Task: estimate the PET-MAD corrected by r2SCAN result for rhombohedral HfN2Zr [R-3m, no. 166] (temperature: 1600).
Answer: thermal expansion anisotropy (α_max − α_min along the cell axes) from 300 K to 1600 K in MD with a DFT-corrected potential 1.0 ppm/K